At the r2SCAN level, tetragonal PdVTa (P4/nmm, No. 129) shows a Drude plasma frequency of 4.59 eV, an rms Fermi velocity ⟨v_F²⟩^(1/2) of 3.75 ×10⁵ m/s, a λ × ρ_0 of 9.56 ×10⁻¹⁶ Ω m², an ω_p,min of 3.42 eV, a highest plasma frequency ω_p in any direction of 5.07 eV and a figure of merit ρλ along the optimal transport axis of 8.07 ×10⁻¹⁶ Ω m².
According to SevenNet-l3i5 (machine-learned potential), tetragonal Zn4MgSSe4 (I-4m2, No. 119) (uniaxial [001] strain of -2%) has a frequency of the lowest Γ-point optical mode (negative values denote imaginary frequencies) of 44.48 cm-1.
At the r2SCAN level, monoclinic BeCdSe2 (Cm, No. 8) (calculated at 300 K) shows a lattice component of thermal conductivity (κ_l) of 6.6 W/(m·K), an isotopically pure κ_ph of 6.8 W/(m·K), a lattice thermal conductivity κ_L for 100 nm grains of 3.2 W/(m·K), a phonon thermal diffusivity of 4.0 mm²/s, a C_V per unit volume of 1.66 MJ/(m³ K) and a heat-capacity-weighted anharmonic phonon linewidth as a percentage of frequency of 1.1.
According to r2SCAN+U, monoclinic MoYCa2O6 (P21/c, No. 14) has an elastic stiffness constant C46 of -4.0 GPa.
According to HSE06, holes trapped by the film itself in a-O-Ti (33.3 at.% Ti, balance O) (site-averaged) (remark: this method failed its lab check; a learned potential made the glass) has a (+1/+2) charge transition level above the VBM of 2.17 eV, a (+1/+2) charge transition level below the CBM of 2.07 eV, a (0/+1) charge transition level above the VBM of 1.12 eV, a (0/+1) charge transition level below the CBM of 3.12 eV, a (0/+2) charge transition level above the VBM of 1.64 eV and a (0/+2) charge transition level below the CBM of 2.60 eV.
According to r2SCAN with spin–orbit coupling, orthorhombic Ga6Fe6Sc (Immm, No. 71) has a spin magnetization μ₀M of 0.84 T.
According to r2SCAN, hexagonal MoWZn2N4 (P-6m2, No. 187) (remark: signs depend on the cell's orientation) has a d22 (SHG) of -6.75 pm/V.
At the r2SCAN level, orthorhombic NiBa (Cmcm, No. 63) shows a Ni–Ni nearest-neighbor distance of 2.26 Å and a minimum barium–nickel bond distance d_min of 3.04 Å.
At the r2SCAN+rVV10 level, trigonal RhNaK2Cl6 (P-3m1, No. 164) shows a number of electrons in occupied 3p states per K atom of 6.0, a VBM-referenced center of mass of the occupied K 3p partial DOS of -12.44 eV, a number of electrons in occupied 4d states per Rh atom of 7.6, a VBM-referenced center of mass of the occupied Rh 4d partial DOS of -1.95 eV, a number of electrons in occupied 3p states per Cl atom of 5.5 and a VBM-referenced center of mass of the occupied Cl 3p partial DOS of -2.41 eV.
According to r2SCAN, monoclinic Pt2PdCa8 (Cm, No. 8) has a DOS at E_F of 0.43 per eV per atom.
At the r2SCAN shifted to the HSE06 gap level, monoclinic HoI3O9 (P21/c, No. 14) (remark: 4f levels left out) shows a direct-transition absorption onset at α = 1 × 10⁴ cm⁻¹ of 5.14 eV, a computed energy difference ΔE (absorption onset minus band gap) of 0.09 eV, a direct-transition absorption onset at α = 10 × 10⁴ cm⁻¹ of 5.27 eV, a direct absorption coefficient at 589 nm of 0.00 per μm and an ideal solar cell efficiency η (thickness L = 0.5 μm, direct absorption) of 0.0 %.
According to r2SCAN, orthorhombic PbZnKRb (Amm2, No. 38) has a number of electrons in occupied 6s states per Pb atom of 1.8, a VBM-referenced center of mass of the occupied Pb 6s partial DOS of -8.16 eV, a number of electrons in occupied 6p states per Pb atom of 4.0 and a VBM-referenced center of mass of the occupied Pb 6p partial DOS of -1.17 eV.
At the r2SCAN level, trigonal Cr8Nb3Ta (P3m1, No. 156) (remark: metallic, and in good metals electrons carry most of the heat) shows a Pugh ratio (K/G) of 3.33, a longitudinal sound velocity of 6.27 km/s, a transverse sound velocity of 2.90 km/s, an average speed of sound of 3.27 km/s, a Debye temp. of 406 K and a minimum lattice thermal conductivity of 1.2 W/(m·K).
At the r2SCAN+rVV10 shifted to the HSE06 gap level, C16H12FNO5S (P-1) shows a direct-transition absorption onset at α = 1 × 10⁴ cm⁻¹ of 4.48 eV, a computed energy difference ΔE (absorption onset minus band gap) of 0.04 eV, a direct-transition absorption onset at α = 10 × 10⁴ cm⁻¹ of 4.99 eV, a direct absorption coefficient at 589 nm of 0.00 per μm and an ideal solar cell efficiency η (thickness L = 0.5 μm, direct absorption) of 0.0 %.
At the r2SCAN level, trigonal Ir2CuO6 (P321, No. 150) shows a shear elastic modulus of 107 GPa, a Young modulus of 280 GPa, a Poisson's ratio ν of 0.31, a density of 9.95 g/cm³, a bulk modulus B of 246 GPa and a universal elastic anisotropy (A_U) of 0.77.
At the r2SCAN level, cubic ZnMo2O4 (Fd-3m, No. 227) (uniaxial [110] strain of +0.75%) shows a mean atomic volume of 11 Å³/atom.